With r²SCAN+rVV10, we obtain for AuHI (Fmmm, No. 69) an energy above hull of 24 meV/atom, a cohesive energy of 2.53 eV/atom, a density of 7.77 g/cm³ and a formation energy with spin-orbit coupling of 0.008 eV/atom.

With r²SCAN+rVV10, we obtain for BaSrCuAl (R3m) a permittivity at 633 nm (ε1) of -9.1 and a permittivity at 633 nm (ε2) of 7.9.